Calculated properties

crystal  space group  method  formation enthalpy [eV per atom]
InCs2Br5  P4/mmm  r²SCAN+rVV10  -1.57